Q: What does DFT-r2SCAN give for Ti3Ni2 [P-3m1] (remark: another spin order may be lower)?
A: The magnetic moment is 2.60 μB per formula unit.

Task: estimate the optB88-vdW result for cubic MgCr₅Se₈ [#216].
Answer: total magnetic moment 16.00 μB/formula unit

Q: What does DFT-HSE06 give for triclinic Li₂IrTeSe₅ [#2]?
A: The magnetic moment per formula unit is 0.00 μB.

Q: What does DFT-PBE give for rhombohedral Co₃Sn₂S₂ [#166]?
A: The total magnetic moment is 0.78 μB/formula unit.